When TaPd5 (Cmmm) is calculated with r2SCAN, the total magnetic moment is 0.00 μB per formula unit.

When TbMnO3 (Pnma) is calculated with optB88-vdW (remark: in its own antiferromagnetic order; 4f moments left out), the total magnetic moment is 0.00 μB per formula unit.

When the V-W-Ru compound V$_6$WRu (Amm2) is calculated with r2SCAN, the total magnetic moment is 0.60 μB per formula unit.

When silver platinum gold oxide (AgPtAuO$_2$) (P$\bar{3}$m1) is calculated with r2SCAN, the total magnetic moment is 0.00 μB per formula unit.

When SbTe (P$\bar{3}$m1) is calculated with rev-vdW-DF2, the total magnetic moment is 0.00 μB per formula unit.

We ran r2SCAN+rVV10 on calcium tin telluride (Ca$_4$SnTe$_5$) (C2/m) and found that its total magnetic moment is 0.00 μB per formula unit.

We ran r2SCAN+D4 on Bi$_2$PtO$_2$S$_2$ (Cmcm) and found that its total magnetic moment is 0.00 μB per formula unit.

When manganese iron silicide (MnFe$_3$Si$_4$) (R3) is calculated with r2SCAN, the total magnetic moment is 5.16 μB per formula unit.

When LiCa3N (Pm-3m) is calculated with r2SCAN+rVV10, the total magnetic moment is 0.00 μB per formula unit.

We ran r2SCAN on lithium radium osmium oxide (LiRa$_2$OsO$_6$) (Fm$\bar{3}$m) and found that its total magnetic moment is 1.0 μB per formula unit.

When cesium barium niobium oxide (CsBa$_2$Nb$_3$O$_{10}$) (P4/mmm) is calculated with HSE06, the total magnetic moment is 0.00 μB per formula unit.

When Mg$_3$SbP (C2/m) is calculated with r2SCAN+rVV10, the total magnetic moment is 0.00 μB per formula unit.

When O3-CoO$_2$ is calculated with rev-vdW-DF2 (remark: other calculations of this phase find no net moment), the total magnetic moment is 0.79 μB per formula unit.

We ran HISS on iron nitride (Fe$_3$N$_2$) (Pnma) and found that its total magnetic moment is 9.86 μB per formula unit.

When TiIn2Sn (Pmma) is calculated with r2SCAN, the total magnetic moment is 0.00 μB per formula unit.

When Ba$_2$NBr (R$\bar{3}$m) is calculated with r2SCAN+rVV10, the total magnetic moment is 0.00 μB per formula unit.

When cesium calcium plutonium oxide (Cs$_3$Ca$_2$PuO$_6$) (C2/m) is calculated with r2SCAN, the total magnetic moment is 3.0 μB per formula unit.

When the Pt-Au compound Pt$_4$Au$_5$ (I4/mmm) is calculated with r2SCAN, the total magnetic moment is 0.00 μB per formula unit.

We ran r2SCAN on Fe2RhSi (P4mm) and found that its total magnetic moment is 5.1 μB per formula unit.

When half-Heusler MnNiSb is calculated with B3LYP, the total magnetic moment is 4.07 μB per formula unit.

When Rb2TeS4 (C2/m) is calculated with r2SCAN+rVV10, the total magnetic moment is 0.00 μB per formula unit.

When the V-Fe-Pd compound V$_2$FePd$_5$ (P$\bar{4}$m2) is calculated with PBEsol (remark: doubtful; another spin order may be lower), the total magnetic moment is 0.62 μB per formula unit.

We ran r2SCAN on Rb4WRe2O12 (P-3m1) and found that its total magnetic moment is 0.00 μB per formula unit.

We ran AM05 on Mn2V2Cr3Ru (Pmmm) (remark: doubtful; another spin order may be lower) and found that its total magnetic moment is 1.75 μB per formula unit.

When Mg2CoPtCu4 (I4/mmm) is calculated with MS2 (remark: not the ground state), the total magnetic moment is 1.66 μB per formula unit.

We ran r2SCAN+rVV10 on zirconium vanadium telluride (Zr$_2$VTe$_6$) (C2/m) and found that its total magnetic moment is 0.00 μB per formula unit.

We ran r2SCAN+rVV10 on palladium hydride (Pd$_3$H$_4$) (Fm$\bar{3}$m) and found that its total magnetic moment is 0.00 μB per formula unit.

We ran r2SCAN on YTcGeSi (Cmcm) (remark: the magnetic order is undecided) and found that its total magnetic moment is 0.3 μB per formula unit.

We ran r2SCAN on GeCr2O4 (Fd-3m) (remark: not the ground state) and found that its total magnetic moment is 6.00 μB per formula unit.

When Mg14CrCu (P-6m2) is calculated with r2SCAN, the total magnetic moment is 0.00 μB per formula unit.

When CuGeF$_5$ (Immm) is calculated with r2SCAN, the total magnetic moment is 0.00 μB per formula unit.

We ran r2SCAN on Sr2Pt5Cu5 (Pmmm) and found that its total magnetic moment is 0.00 μB per formula unit.